| formula | symmetry | theory | result |
|---|---|---|---|
| osbornite (TiN) | - | RPBE | cell volume V (8 atoms) 78.22 Å³ |
| ThPd3 | Pm-3m, #221 | r2SCAN | cell volume V 74.08 Å³; number of formula units Z 1; volume per atom 18.52 Å³ |
| FeIr3Ga2 | P4/mmm, #123 | PET-OMat-S (machine-learned potential) | unit-cell volume 84.51 Å³; number of formula units Z 1; volume per atom 14.09 Å³ |
| BiSb7Te12 | R3m, #160 | PET-OMat-S+D3(BJ) (machine-learned potential) | conventional cell volume (hexagonal axes) 1932 Å³; number of formula units Z 3 |